{"formula": "TiSi2 (001) (Fddd) covered by Au (111), coincidence cell 3", "xc": "r2SCAN+rVV10", "work of separation (WoS) [J m⁻²]": 2.51, "shortest nearest-neighbour distance across the interface [Å]": 2.39, "work function of Au minus that of TiSi2 [eV]": 1.61}
{"formula": "Dy2O3 (110) covered by Ho2O3 (110)", "xc": "r2SCAN+rVV10", "work of separation (WoS) [J m⁻²]": 3.17, "shortest nearest-neighbour distance across the interface [Å]": 2.23, "interfacial dipole shift [eV]": 0.22}